yttrium silver tin selenide (Y<sub>3</sub>AgSnSe<sub>7</sub>) (No. 173); r2SCAN; Ag-site V<sub>zz</sub> 12.1 ×10²¹ V/m²; EFG asymmetry parameter η at the Ag site 0.00; Y-site V<sub>zz</sub> -4.51 ×10²¹ V/m²; EFG asymmetry parameter η at the Y site 0.29; Sn-site V<sub>zz</sub> -2.58 ×10²¹ V/m²; EFG asymmetry parameter η at the Sn site 0.00
intermetallic Ba<sub>5</sub>Au<sub>6</sub> (No. 65); r2SCAN; mass density 8.67 g/cc; formation energy with respect to competing phases 3 meV atom⁻¹; energy of cohesion 3.59 eV per atom; Fermi-level density of states 0.60 per eV per atom
CdMg<sub>4</sub>S<sub>4</sub>Se (No. 119); LDA; average volume per atom 23.5 Å³ per atom
cadmium manganese iodide (Cd<sub>2</sub>MnI<sub>6</sub>) (No. 162); r2SCAN+U+rVV10; ΔE<sub>hull</sub> 2 meV atom⁻¹; mass density 5.45 g/cc; ΔH<sub>f</sub> (incl. SOC) -0.739 eV per atom
a-In<sub>11</sub>Ge<sub>19</sub>Se<sub>70</sub> (at.%); r2SCAN+rVV10 (remark: a learned potential made the glass; this method failed its lab check; its conductivities tend to be low); κ at 300 K in the Allen-Feldman model 0.146 W/(m K); thermal diffusivity α at 300 K 0.110 mm²/s
Cs3Zr2I9 (P63/mmc); r2SCAN+rVV10; electron density-of-states effective mass 2.9 m₀; effective density of states at the conduction band edge at 300 K 1.2e+20 cm^-3; energy separation between the two lowest conduction bands 0.00 eV; effective mass of a hole (m*<sub>h</sub>) 3.4 m₀; valence band DOS mass 6.2 m₀; N<sub>v</sub> at 300 K 3.9e+20 cm^-3
intermetallic Hf<sub>2</sub>Nb<sub>2</sub>Au (No. 139); r2SCAN; worst-axis ρ<sub>0λ</sub> 17.4 ×10⁻¹⁶ Ω m²
intermetallic SrLa<sub>2</sub>Pt (No. 166); r2SCAN; hyperbolic window width 0.00 eV; average interband dielectric loss factor ε″ over the 800–2500 nm band 36
L12 PaIr<sub>3</sub>; r2SCAN; imaginary part of the interband dielectric function at 0.5 eV 6.1; imaginary part of the interband dielectric function at 0.75 eV 19; imaginary part of the interband dielectric function at 1 eV 43; imaginary part of the interband dielectric function at 1.25 eV 41; imaginary part of the interband dielectric function at 1.5 eV 26; imaginary part of the interband dielectric function at 2 eV 21
tetragonal LaOF(001) grown on hexagonal MoN(10-10); r2SCAN+rVV10 (remark: an idealized interface; this method failed its lab check); ion-relaxed inverse interfacial capacitance C<sub>i</sub>⁻¹ 1.6 m²/F; relaxed-ion EOT penalty 0.6 Å
tin lead silicide (Sn<sub>2</sub>Pb<sub>5</sub>Si) (No. 156); HSE06; average volume per atom 36.8 Å³ per atom
K<sub>2</sub>UGeO<sub>6</sub> (No. 84); r2SCAN; valence-band Fröhlich constant 10.3; average energy of the polar longitudinal-optic modes 35 meV
BaMn<sub>2</sub>(PO<sub>4</sub>)<sub>2</sub> (No. 148); r2SCAN+SOC; magnetocrystalline anisotropy coefficient 0.19 MJ/m³; magnetocrystalline energy 0.098 meV per magnetic atom
arsenopyrite-type RuSbTe, hole-type charge carriers; r2SCAN+SOC (remark: The undoped crystal's own electrons and holes change the coefficient by 10 μV/K or more up to 10¹⁸ per cm³ at 600 K and up to 10¹⁹ at 900 K, and the second set's often at heavier doping and lower temperature too. Those values hang on the gap, and on giving electrons and holes the same relaxation time. r2SCAN usually makes a gap too narrow. HSE06 gives these bands a gap of 1.05 eV); maximum PF/τ at 300 K 8.2 ×10¹⁰ W/(m K² s); maximum PF/τ at 600 K 26 ×10¹⁰ W/(m K² s); maximum PF/τ at 900 K 40 ×10¹⁰ W/(m K² s)
silver copper iron oxide (AgCuFeO<sub>4</sub>) (No. 12); r2SCAN+U; 4d orbital population per Ag atom (occupied states) 9.6; occupied Ag 4d band center relative to the valence band maximum -2.46 eV; 3d orbital population per Cu atom (occupied states) 9.1; occupied Cu 3d band center relative to the valence band maximum -4.42 eV; 3d orbital population per Fe atom (occupied states) 5.7; occupied Fe 3d band center relative to the valence band maximum -6.15 eV
scandium titanium nickel germanide (Sc<sub>2</sub>TiNi<sub>4</sub>Ge<sub>4</sub>) (No. 71); r2SCAN; magnitude of the Ti quadrupole coupling constant 2.07 MHz; highest Ti NQR frequency 0.441 MHz; Ni-site V<sub>zz</sub> -2.52 ×10²¹ V/m²; EFG asymmetry parameter η at the Ni site 0.32; magnitude of the Ni quadrupole coupling constant 9.89 MHz; highest Ni NQR frequency 5.03 MHz
RbKBeH4 (Cmcm); r2SCAN; electron band mass 0.75 m₀
AgHg2AlTe4 (I-42m), N on Te's site; HSE06; acceptor level (0/-1) above E<sub>v</sub> 0.02 eV; acceptor level (0/-1) below E<sub>c</sub> 0.95 eV
titanium vanadium oxide (TiVO<sub>4</sub>) (No. 1); r2SCAN+U; ΔE<sub>hull</sub> 28 meV atom⁻¹; mass density 4.00 g/cc
intermetallic ZrCoCuAl (No. 216); r2SCAN; C<sub>abs</sub>/V of a small sphere in water (400–700 nm) 15 μm²/μm³; C<sub>abs</sub>/V of a small sphere in water (700–1350 nm) 5.4 μm²/μm³
ordered Cd<sub>0.8</sub>Zn<sub>0.2</sub>Te (No. 160); HSE06; calculated VBM–CBM gap 1.52 eV; vs lab value: Cd0.8Zn0.2Te (alloy, F-43m): optical gap = 1.57 eV (300 K, transmission cut-on energy, optical transmission)
intermetallic CaInSn (No. 194), at p = 1.5 GPa; r2SCAN; lattice parameter a 5.127 Å; c-axis lattice parameter 6.873 Å; mass density 5.809 g/cc; average distance from each atom to its closest neighbor 3.114 Å; shortest Sn–neighbor distance in the first coordination shell 2.960 Å; maximum first-shell Sn–neighbour separation r<sub>max</sub> 3.436 Å
Tl<sub>2</sub>TeBr (No. 63); r2SCAN+rVV10; N(E<sub>F</sub>) including spin-orbit coupling 0.08 per eV per atom
intermetallic HfZr<sub>6</sub>Zn<sub>5</sub> (No. 71); r2SCAN; real relative permittivity (n² − k²) at 633 nm -2.6; dielectric loss factor ε″ at 633 nm wavelength 21
ordered Mn<sub>3</sub>Ga<sub>0.5</sub>Al<sub>0.5</sub> (No. 123); r2SCAN; magnitude of the Al quadrupole coupling constant 3.58 MHz; highest Al NQR frequency 1.07 MHz
MgHfO<sub>3</sub> (magnesium hafnate) (No. 148); HSE06; calculated VBM–CBM gap 6.76 eV
TiSn<sub>4</sub>S<sub>9</sub>Se (No. 8), nanosheet, layer count 1; r2SCAN+rVV10; cleaving energy 0.27 J/m2
intermetallic La<sub>2</sub>IrPt<sub>3</sub>Al<sub>4</sub> (No. 115); PBEsol+SOC; electron-phonon resistivity at 300 K 53.0 μΩ-cm
a-N<sub>49.5</sub>Si<sub>44.3</sub>H<sub>6.2</sub> (ρ = 2.8 g/cm³); r2SCAN+rVV10 (remark: a learned potential made the glass); harmonic specific heat at 100 K 0.173 J g⁻¹ K⁻¹; harmonic specific heat at 150 K 0.332 J g⁻¹ K⁻¹; harmonic specific heat at 200 K 0.480 J g⁻¹ K⁻¹; harmonic specific heat at 250 K 0.610 J g⁻¹ K⁻¹; harmonic specific heat at 300 K 0.720 J g⁻¹ K⁻¹; harmonic specific heat at 400 K 0.881 J g⁻¹ K⁻¹
P-4m2 HgCdTe2(001) [zincblende (100)] on F-43m BAs(100); r2SCAN+rVV10; W<sub>sep</sub> 1.29 J/m2; shortest nearest-neighbour distance across the interface 2.26 Å; interfacial dipole shift -0.79 eV
PtH<sub>2</sub>Cl<sub>6</sub> (No. 15); r2SCAN+rVV10; specific isochoric heat capacity c<sub>v</sub> at T = 298 K 0.460 J g⁻¹ K⁻¹
intermetallic CuZn<sub>5</sub> (No. 51); r2SCAN; Cu 3d PDOS at E<sub>F</sub> (states/eV/Cu atom) 0.048; Zn 3d PDOS at E<sub>F</sub> (states/eV/Zn atom) 0.004